Calculated properties

r²SCAN shifted to the HSE06 gap predicts that La₃GaOS₅ in Pnma has a calculated onset above band gap of 0.63 eV, an onset of direct absorption at 10 per μm of 3.76 eV, a direct absorption at 589 nm of 0.00 per μm and an efficiency of an ideal solar cell 0.5 μm thick by direct absorption of 10.1 %.